formula	space group	case	functional	remark	result
Pt2CoNi2Al3	No. 160	-	PBEsol+DMFT	-	highest long-lived on-site d-electron moment in the paramagnetic (PM) phase 1.537 μ_B; highest instantaneous on-site magnetic moment of the d electrons 1.828 μ_B; quasiparticle mass renormalisation 4.647
CrPb2	No. 139	-	PBEsol+DMFT	not the ground state	highest long-lived on-site d-electron moment in the paramagnetic (PM) phase 4.415 μ_B; highest instantaneous on-site magnetic moment of the d electrons 4.491 μ_B
MnAu4Al2	No. 139	magnesium-on-manganese substitution (Mg_Mn), substitution level 1/4	PBEsol+DMFT	-	highest long-lived on-site d-electron moment in the paramagnetic (PM) phase 3.547 μ_B; highest instantaneous on-site magnetic moment of the d electrons 3.678 μ_B
W6Ru7	No. 166	-	PBEsol+DMFT	-	highest long-lived on-site d-electron moment in the paramagnetic (PM) phase 0.129 μ_B; highest instantaneous on-site magnetic moment of the d electrons 1.570 μ_B; quasiparticle mass renormalisation 1.105
MoIr2Co	No. 63	-	PBEsol+DMFT	-	highest long-lived on-site d-electron moment in the paramagnetic (PM) phase 0.266 μ_B; highest instantaneous on-site magnetic moment of the d electrons 1.753 μ_B; quasiparticle mass renormalisation 1.241
TaMoCN	No. 25	-	PBEsol+DMFT	-	highest long-lived on-site d-electron moment in the paramagnetic (PM) phase 0.000 μ_B; highest instantaneous on-site magnetic moment of the d electrons 1.684 μ_B; quasiparticle mass renormalisation 1.043
V4MnAl	P4/mmm	-	PBEsol+DMFT	-	highest long-lived on-site d-electron moment in the paramagnetic (PM) phase 0.516 μ_B; highest instantaneous on-site magnetic moment of the d electrons 1.999 μ_B; quasiparticle mass renormalisation 1.425
BaCaFeN2	No. 12	(010) surface, film 9.9 angstroms in thickness	PBEsol+DMFT	not the ground state	highest long-lived on-site d-electron moment in the paramagnetic (PM) phase 2.867 μ_B; highest instantaneous on-site magnetic moment of the d electrons 3.096 μ_B